DFT results

formula	symmetry	functional	single-crystal elastic constant C11 [GPa]	single-crystal elastic constant C12 [GPa]	single-crystal elastic constant C13 [GPa]	single-crystal elastic constant C33 [GPa]	single-crystal elastic constant C44 [GPa]	single-crystal elastic constant C66 [GPa]
La3Fe2Si2N3	I4/mmm	r2SCAN	191	110	84.1	288	73.4	80.0